Simulation summary

The (110) surface plane of silver bismuth oxide AgBi3O6 (P2/m, #10) (outermost layer O, subsurface O and O) was studied in r²SCAN, where its energy of occupied surface states above the valence band maximum equals 0.36 eV and its mean of the two principal surface stresses (tension positive) equals 0.0 N/m.
Within DFT-LDA, SrMg2H6 (P-31m) (-2.25% biaxial strain in the (11-20) plane) is found to have a computed smallest direct gap of 2.482 eV.
Within r²SCAN, RuZn5 (I4) (no spin) is found to have an E_f of -0.1 eV per atom.
Within rMGGAC, antiperovskite Co3FeN (uniaxially strained by +2.4% along [110]) is found to have a magnetic moment per atom of 1.6 μB per atom.
The point defect Ir_Hf in a-HfO2 (arithmetic mean over sites) was studied in HSE (remark: this method missed its lab check; a learned potential made the glass), where its vertical charge transition level above the VBM, charge -2 to -3 equals 5.03 eV, its vertical (Franck–Condon) -2 → -3 transition level below the CBM equals 0.57 eV, its vertical charge transition level above the VBM, charge -3 to -2 equals 2.45 eV and its vertical (Franck–Condon) -3 → -2 transition level below the CBM equals 3.17 eV.
Within rev-vdW-DF2, Ge2Te3 (P-31m, #162) is found to have an atomic volume of 30 Å³ per atom.
CaSn2 intermetallic (Cmcm, #63) was studied in HISS (remark: doubtful), where its mean density of states in a window of roughly ±0.2 eV centred on EF equals 0.482 states/eV per atom.
Within r2SCAN+rVV10, 1L-PdSe2 in contact with RuO2(110) is found to have an energy per unit area to separate the interface into unrelaxed slabs of 0.637 J/m2, an interlayer distance of 1.919 Å, a work function Φ of the contact of 5.521 eV and a vacuum level (VL) shift due to the added sheet of -0.428 eV.
Within PBEsol+DMFT, ScMnPt4 intermetallic (F-43m, #216) is found to have a largest screened d-shell local moment in the paramagnetic phase of 4.225 μ_B and a max. d-shell μ_inst of 4.287 μ_B.
The (110) surface plane of SrZrF6 (strontium hexafluorozirconate) (Cmme, #67) (outermost layer F, subsurface F and F, from the bulk band edges) was studied in HSE, where its surface electron affinity χ equals 1.8 eV.
a-InAsSe (atomic ratio In:As:Se = 10:27:63) was studied in r2SCAN+rVV10 (remark: a learned potential made the glass), where its density (d) equals 4.696 g/cm³, its modulus of elasticity equals 17.693 GPa, its average coordination number equals 2.700, its mean bond distance equals 2.513 Å and its formation energy E_f equals -0.153 eV per atom.
Within r2SCAN+rVV10, BaF3O2 (P-1, #2) is found to have a shear elastic modulus of 8.6 GPa, a modulus of elasticity of 22.3 GPa, a negative ratio of transverse to axial strain of 0.30, a theoretical density of 3.76 g/cm³, a bulk modulus of 12.7 GPa and an AU of 7.7.
Within r2SCAN with HSE06 band edges, the point defect Ni_Mg in pseudobrookite magnesium dititanate is found to have an unpaired electron number in the q = +3 state of 1, an unpaired electron number in the q = +2 state of 0.00, an unpaired electron number in the q = +1 state of 3 and an unpaired electron number in the q = 0 state of 2.
Electrons in Cu2In2SeS3 (C2) was studied in HSE06 with spin–orbit coupling, where its thermopower at 900 K for a doping level of 1e+18 cm⁻³ equals -388 μV K⁻¹, its thermopower at 900 K for a doping level of 1e+19 cm⁻³ equals -203 μV K⁻¹ and its thermopower at 900 K for a doping level of 1e+20 cm⁻³ equals -74 μV K⁻¹.
Within HSE, CeITe (Pmmn, #59) is found to have a computed Eg of 2.6 eV.
Within r2SCAN+rVV10, Sn2Se3 (tin sesquiselenide) (R-3c, #167) is found to have a C_abs/V of a small sphere in water (400–700 nm) of 12 μm²/μm³ and a C_abs/V of a small sphere in water (700–1350 nm) of 8.5 μm²/μm³.
Within r2SCAN with spin–orbit coupling, holes in yttrium copper hafnium sulfide YCuHfS4 (Imma, #74) (remark: The undoped crystal's own electrons and holes change the coefficient by 10 μV/K or more up to 10¹⁹ per cm³ at 600 K and up to 10²⁰ at 900 K, and the second set's often at heavier doping and lower temperature too. Those values, of which some even have their sign reversed, hang on the gap, and on giving electrons and holes the same relaxation time. r2SCAN usually makes a gap too narrow. HSE06 gives these bands a gap of 0.99 eV) is found to have a thermopower at room temperature for a doping level of 1e+18 cm⁻³ of 442 μV K⁻¹, a thermopower at room temperature for a doping level of 1e+19 cm⁻³ of 255 μV K⁻¹, a thermopower at room temperature for a doping level of 1e+20 cm⁻³ of 111 μV K⁻¹ and a thermopower at room temperature for a doping level of 1e+21 cm⁻³ of 61 μV K⁻¹.
the rubidium potassium uranium bromide RbKUBr6 (P-31c, #163) was studied in r2SCAN+U, where its electron density-of-states effective mass equals 15 m0, its Nc at room temperature equals 1.5e+21 cm⁻³, its energy separation to the next conduction band of the same spin equals 0.00 eV, its energy offset to the CBM of the other spin channel equals 0.99 eV, its hole effective mass equals 43 m0 and its density-of-states mass md* for holes equals 17 m0.
A random alloy of Sr2Cr0.75Al0.25TaO6 (Fm-3m) was studied in r2SCAN+U (remark: The cell didn't keep the structure that is given, since the atoms of one kind of site moved 0.18 Å together, so its values are those of a distorted form), where its mixing energy equals -0.3 meV atom⁻¹, its regular-solution interaction parameter equals -0.016 eV per shared site, its theoretical density equals 6.80 g/cm³ and its excess volume relative to Vegard's law equals -0.2 %.
Zr5Cu4Al intermetallic (P4/mmm, #123) was studied in r²SCAN, where its aluminum electric field gradient (Vzz) equals -2.34 ×10²¹ V/m², its Al quadrupolar asymmetry parameter ηQ equals 0.00, its size of the Al NMR quadrupolar coupling CQ equals 8.28 MHz and its Al NQR frequency ν_NQR (highest line) equals 2.49 MHz.
Within r²SCAN, HfFeIr4Zn2 (P4/mmm) is found to have a Hf quadrupolar asymmetry parameter ηQ of 0.00 and a Fe quadrupolar asymmetry parameter ηQ of 0.00.
amorphous As45S34Se21 was studied in r2SCAN+rVV10 (remark: a learned potential made the glass), where its isochoric specific heat capacity from harmonic phonons at 100 K equals 0.251 J g⁻¹ K⁻¹, its isochoric specific heat capacity from harmonic phonons at 150 K equals 0.312 J g⁻¹ K⁻¹, its isochoric specific heat capacity from harmonic phonons at 200 K equals 0.346 J g⁻¹ K⁻¹, its isochoric specific heat capacity from harmonic phonons at 250 K equals 0.365 J g⁻¹ K⁻¹, its isochoric specific heat capacity from harmonic phonons at room temperature equals 0.377 J g⁻¹ K⁻¹ and its isochoric specific heat capacity from harmonic phonons at 400 K equals 0.389 J g⁻¹ K⁻¹.
The point defect Mn_i in anatase titanium dioxide (I4_1/amd, #141) (in the growth environment that most promotes this defect) was studied in r2SCAN with HSE06 band edges (remark: further charges may be stable), where its energy of formation for net charge +7 with the electron chemical potential at the VBM equals -11.78 eV, its energy of formation for net charge +6 with the electron chemical potential at the VBM equals -12.22 eV, its energy of formation for net charge +5 with the electron chemical potential at the VBM equals -11.80 eV, its energy of formation for net charge +4 with the electron chemical potential at the VBM equals -10.77 eV, its energy of formation for net charge +3 with the electron chemical potential at the VBM equals -9.14 eV and its energy of formation for net charge +2 with the electron chemical potential at the VBM equals -5.73 eV.
Within r2SCAN+rVV10, Fd-3m HfW2(110) on Pnnm FeP2(010) (remark: this method failed a lab check: work of separation) is found to have an interfacial work of separation of 4.11 J/m2.